Calculated properties

At the DFT (r2SCAN) level, U3CdTl4O12 (space group Im-3m) shows a zz component of the Tl electric-field-gradient tensor in its principal axis system of 2.50 ×10²¹ V/m², an EFG asymmetry parameter η at the Tl site of 0.00, a zz component of the Cd electric-field-gradient tensor in its principal axis system of 0.00 ×10²¹ V/m², a zz component of the U electric-field-gradient tensor in its principal axis system of 28.2 ×10²¹ V/m² and an EFG asymmetry parameter η at the U site of 0.00. According to DFT (r2SCAN), Zn2NiSr (space group R-3m) has a zz component of the Sr electric-field-gradient tensor in its principal axis system of -6.15 ×10²¹ V/m², an EFG asymmetry parameter η at the Sr site of 0.00, a Sr quadrupolar coupling constant CQ (absolute value) of 45.4 MHz, a maximum strontium nuclear quadrupole resonance (NQR) frequency of 7.56 MHz, a zz component of the Ni electric-field-gradient tensor in its principal axis system of 2.01 ×10²¹ V/m² and an EFG asymmetry parameter η at the Ni site of 0.00. At the r2SCAN+rVV10 level, CoCa (space group R-3m) shows a zz component of the Ca electric-field-gradient tensor in its principal axis system of -0.72 ×10²¹ V/m², an EFG asymmetry parameter η at the Ca site of 0.00, a Ca quadrupolar coupling constant CQ (absolute value) of 0.710 MHz, a maximum calcium nuclear quadrupole resonance (NQR) frequency of 0.152 MHz, a zz component of the Co electric-field-gradient tensor in its principal axis system of 0.43 ×10²¹ V/m² and an EFG asymmetry parameter η at the Co site of 0.00. At the r2SCAN+U level, MnSO4 (space group F-43m) shows a zz component of the Mn electric-field-gradient tensor in its principal axis system of 0.00 ×10²¹ V/m², a zz component of the S electric-field-gradient tensor in its principal axis system of 0.016 ×10²¹ V/m², an EFG asymmetry parameter η at the S site of 0.00, a S quadrupolar coupling constant CQ (absolute value) of 0.027 MHz, a maximum sulfur nuclear quadrupole resonance (NQR) frequency of 0.014 MHz and a zz component of the O electric-field-gradient tensor in its principal axis system of 15.1 ×10²¹ V/m².